Simulation summary

When Zr4Al2S (No. 12) is calculated with r2SCAN, the cell volume V is 280.4 Å³, the number of formula units Z is 2 and the volume per atom is 20.03 Å³.
We ran r2SCAN+rVV10 on MoZnAl2 (No. 119) and found that its unit-cell volume is 115.3 Å³, its number of formula units Z is 2 and its volume per atom is 14.41 Å³.
We ran r2SCAN on DyAl3 (No. 194) and found that its unit cell volume is 305.0 Å³ and its number of formula units Z is 4.
When CsYZnBr6 (No. 149) is calculated with r2SCAN+rVV10, the unit-cell volume is 339.8 Å³ and the number of formula units Z is 1.
We ran r2SCAN on Hf6RhGa2 (No. 189) and found that its volume of the conventional unit cell (9 atoms) is 176.7 Å³.
We ran optB88-vdW on SrSnSSe (No. 25) and found that its conventional cell volume is 114.9 Å³, its number of atoms in the cell is 4 and its volume per atom is 28.73 Å³.
We ran AM05 on BaCuZn2 (No. 63) and found that its cell volume V is 347.8 Å³, its number of formula units Z is 4 and its volume per atom is 21.73 Å³.
We ran PET-MAD-S 1.6 (machine-learned potential) on Hf2TaN2 (No. 166) and found that its unit-cell volume (hexagonal axes) is 200.6 Å³ and its number of atoms in the cell is 15.
When zinc silicon nitride (No. 160) is calculated with r2SCAN, the unit cell volume (hexagonal axes) is 125.8 Å³ and the number of atoms in the cell is 12.
We ran PBEsol on In2GaAlP4 (No. 156) and found that its volume of the unit cell (8 atoms) is 182.1 Å³ and its volume per atom is 22.76 Å³.
When Au4Cu3 (No. 139) is calculated with r2SCAN, the unit cell volume is 209.5 Å³ and the number of atoms in the cell is 14.
We ran SevenNet-0 (machine-learned potential) on B4 magnesia and found that its unit-cell volume is 48.97 Å³, its number of formula units Z is 2 and its volume per atom is 12.24 Å³.
We ran rVV10 on Zn2GeO4 (R-3) and found that its conventional cell volume (hexagonal axes) is 1754 Å³ and its number of formula units Z is 18.
We ran HSE06 on Li2CoP4O12 (No. 2) and found that its unit cell volume (Z = 1) is 256.3 Å³ and its volume per atom is 13.49 Å³.
When LaZn5 (P6/mmm) is calculated with r2SCAN, the cell volume V (6 atoms) is 107.1 Å³.
When Mg3ZnO4 (No. 65) is calculated with PBEsol, the cell volume V is 151.1 Å³ and the number of formula units Z is 2.
We ran r2SCAN on TlSiP (R3m) and found that its unit cell volume (hexagonal axes, Z = 6) is 444.1 Å³ and its volume per atom is 24.67 Å³.
We ran r2SCAN on RbSrBi (P63/mmc) and found that its unit cell volume (Z = 2) is 234.0 Å³.
When LiKSO4 (No. 82) is calculated with MS-B86bl, the unit cell volume is 234.7 Å³, the number of formula units Z is 2 and the volume per atom is 16.77 Å³.
When LuScTa2Se8 (No. 8) is calculated with MACE-MPA-0+D3(BJ) (machine-learned potential), the unit-cell volume (24 atoms) is 605.0 Å³.
We ran MACE-MPA-0+D3(BJ) (machine-learned potential) on ZrHfO4 (P-4m2) and found that its unit cell volume (6 atoms) is 67.85 Å³.
We ran r2SCAN on LiLuNiSn (F-43m) and found that its conventional cell volume is 264.6 Å³ and its number of atoms in the cell is 16.
We ran HSE12s on Ba2Pt2Pd2P3 (I-4m2) and found that its volume of the unit cell (Z = 2) is 362.0 Å³.
We ran GFN1-xTB (tight binding) on SnSi2 (No. 141) and found that its cell volume V is 300.2 Å³ and its number of atoms in the cell is 12.
When LuScCu2O2SeS (No. 44) is calculated with PBEsol, the volume of the conventional unit cell (32 atoms) is 458.0 Å³.
When Ag2Al3 (No. 164) is calculated with PET-OMAD-S (machine-learned potential), the conventional cell volume (5 atoms) is 87.83 Å³.
We ran MACE-MPA-0 (machine-learned potential) on Sc2BiO4Cl (No. 123) and found that its unit-cell volume is 144.3 Å³ and its number of atoms in the cell is 8.
We ran PBEsol on Ra3Sr2CaSe3Te3 (No. 8) and found that its unit cell volume is 870.7 Å³, its number of atoms in the cell is 24 and its volume per atom is 36.28 Å³.
We ran PET-OMat-S (machine-learned potential) on HfC (P63/mmc) and found that its unit-cell volume (4 atoms) is 52.90 Å³.
We ran PBE on zirconium oxide (No. 137) and found that its unit cell volume (Z = 2) is 69.62 Å³.
We ran HSE06 on Sn4SO7 (No. 146) and found that its cell volume V (hexagonal axes, 36 atoms) is 431.3 Å³.
We ran PBEsol on Zn7STe6 (No. 166) and found that its cell volume (hexagonal axes) is 910.5 Å³, its number of atoms in the cell is 42 and its volume per atom is 21.68 Å³.